[r2SCAN meta-GGA] orthorhombic Cu5AuZn2 in Pbam: energy above hull = 5 meV/atom, cohesive energy = 3.32 eV/atom, states at Fermi level = 0.27 per eV per atom, unenhanced Sommerfeld coefficient = 5.04 mJ/(mol K²), density = 10.51 g/cm³, formation energy with spin-orbit coupling = -0.100 eV/atom
[PET-OMAD-S (machine-learned potential)] rhombohedral GaAlSb2 in R3m: entropy at 298.15 K = 147.48 J/(mol K)
[r2SCAN+rVV10] tetragonal K2Sc2Bi2Se in I4/mmm: energy above hull = 38 meV/atom, cohesive energy = 3.61 eV/atom, states at Fermi level = 0.18 per eV per atom, unenhanced Sommerfeld coefficient = 3.01 mJ/(mol K²), density = 4.83 g/cm³, formation energy with spin-orbit coupling = -1.024 eV/atom
[r2SCAN+U] monoclinic Mg5CoO6 in C2/m: isochoric heat capacity (50 K) = 8 J/(mol K), isochoric heat capacity (100 K) = 55 J/(mol K), isochoric heat capacity (200 K) = 167 J/(mol K), isochoric heat capacity (298 K) = 224 J/(mol K), isochoric heat capacity (600 K) = 277 J/(mol K), isochoric heat capacity (1000 K) = 292 J/(mol K)
[r2SCAN+U] KMnPO3F3 in P21/c: isochoric heat capacity (50 K) = 35.1 J/(mol K), isochoric heat capacity (100 K) = 82.8 J/(mol K), isochoric heat capacity (200 K) = 136.8 J/(mol K), isochoric heat capacity (298 K) = 165.6 J/(mol K), isochoric heat capacity (600 K) = 202.5 J/(mol K), isochoric heat capacity (1000 K) = 215.1 J/(mol K)
[r2SCAN+U] rhombohedral CrNb3(PO4)6 in R3: isochoric heat capacity (50 K) = 78 J/(mol K), isochoric heat capacity (100 K) = 207 J/(mol K), isochoric heat capacity (200 K) = 415 J/(mol K), isochoric heat capacity (298 K) = 541 J/(mol K), isochoric heat capacity (600 K) = 724 J/(mol K), isochoric heat capacity (1000 K) = 796 J/(mol K)
[r2SCAN meta-GGA] La2Pd17 in R-3m: energy above hull = 10 meV/atom, cohesive energy = 4.45 eV/atom, states at Fermi level = 1.16 per eV per atom, unenhanced Sommerfeld coefficient = 52.2 mJ/(mol K²), density = 10.66 g/cm³
[r2SCAN meta-GGA] tetragonal Sr2Ag4AlSn3 in P-4m2: energy above hull = 42 meV/atom, cohesive energy = 3.18 eV/atom, states at Fermi level = 0.41 per eV per atom, unenhanced Sommerfeld coefficient = 9.6 mJ/(mol K²), density = 6.73 g/cm³, formation energy with spin-orbit coupling = -0.339 eV/atom
[r2SCAN meta-GGA] trigonal SrMgAg2Sn2 in P-3m1: energy above hull = 44 meV/atom, cohesive energy = 2.98 eV/atom, states at Fermi level = 0.42 per eV per atom, unenhanced Sommerfeld coefficient = 6.00 mJ/(mol K²), density = 6.34 g/cm³, formation energy with spin-orbit coupling = -0.350 eV/atom
[r2SCAN meta-GGA] monoclinic Pt4GaSi3 in Pm: energy above hull = 0.0 meV/atom, cohesive energy = 5.68 eV/atom, states at Fermi level = 0.20 per eV per atom, unenhanced Sommerfeld coefficient = 3.84 mJ/(mol K²), density = 12.74 g/cm³, formation energy with spin-orbit coupling = -0.711 eV/atom
[r2SCAN meta-GGA] orthorhombic Ba2PdGa5 in Cmcm: energy above hull = 81 meV/atom, cohesive energy = 3.32 eV/atom, states at Fermi level = 0.31 per eV per atom, unenhanced Sommerfeld coefficient = 5.84 mJ/(mol K²), density = 6.37 g/cm³
[r2SCAN meta-GGA] tetragonal Sr3Ag2In in P4/mmm: energy above hull = 48 meV/atom, cohesive energy = 2.59 eV/atom, states at Fermi level = 0.63 per eV per atom, unenhanced Sommerfeld coefficient = 8.88 mJ/(mol K²), density = 5.33 g/cm³
[r2SCAN meta-GGA] VNi14Ga in P4/mmm: energy above hull = 40 meV/atom, cohesive energy = 4.64 eV/atom, states at Fermi level = 1.07 per eV per atom, unenhanced Sommerfeld coefficient = 40.3 mJ/(mol K²), density = 9.09 g/cm³
[PBEsol+DMFT] CrPd2O6 in C2/m, sheet, 2 layers: electronic heat capacity coefficient γ = 70.560 mJ/(mol K²)
[r2SCAN+rVV10] Lu(OH)2Cl in P21/m: vibrational entropy (50 K) = 9.0 J/(mol K), vibrational entropy (100 K) = 29.4 J/(mol K), vibrational entropy (200 K) = 71.4 J/(mol K), vibrational entropy (298 K) = 106.8 J/(mol K), vibrational entropy (600 K) = 184.8 J/(mol K), vibrational entropy (1000 K) = 249.0 J/(mol K)
[PBEsol+DMFT] orthorhombic ScRhSi in Pnma: electronic heat capacity coefficient γ = 2.637 mJ/(mol K²)
[r2SCAN+rVV10] amorphous Si52B28Ge12Sr8 oxide (remark: a learned potential made the glass): vibrational entropy at 300 K = 1.85 k_B per atom, zero-point energy = 105 meV/atom
[r2SCAN meta-GGA] orthorhombic Ca4Au10In3 in Cmce: energy above hull = 0.0 meV/atom, cohesive energy = 3.60 eV/atom, states at Fermi level = 0.29 per eV per atom, unenhanced Sommerfeld coefficient = 11.7 mJ/(mol K²), density = 11.54 g/cm³, formation energy with spin-orbit coupling = -0.667 eV/atom
[PBEsol+DMFT] tetragonal CaNiSn2Ge in I4mm: electronic heat capacity coefficient γ = 3.325 mJ/(mol K²)
[r2SCAN meta-GGA] monoclinic LaCeCuS4 in P21/m: energy above hull = 32 meV/atom, cohesive energy = 5.22 eV/atom, states at Fermi level = 0.34 per eV per atom, unenhanced Sommerfeld coefficient = 5.60 mJ/(mol K²), density = 5.15 g/cm³
[PBEsol+DMFT] rhombohedral Cr3Ru4Zn in R-3m: electronic heat capacity coefficient γ = 58.992 mJ/(mol K²)
[r2SCAN meta-GGA] AgAlCr4Se8 in F-43m: vibrational entropy (50 K) = 43 J/(mol K), vibrational entropy (100 K) = 144 J/(mol K), vibrational entropy (200 K) = 323 J/(mol K), vibrational entropy (298 K) = 448 J/(mol K), vibrational entropy (600 K) = 682 J/(mol K), vibrational entropy (1000 K) = 858 J/(mol K)
[a learned potential, quasi-harmonic to first order, at constant pressure, on a structure that the potential relaxed and DFT didn't] orthorhombic NaBiNiO4 in Pmc21: heat capacity at constant pressure at 300 K by a learned potential = 143.5 J/(mol K)
[r2SCAN meta-GGA] Cu7In3 with Pb substituted for 2 of the 12 In atoms: volume change on forming from the elements = -8.98 %, heat of formation = 0.00223 eV/atom, energy above competing phases = 0.034 eV/atom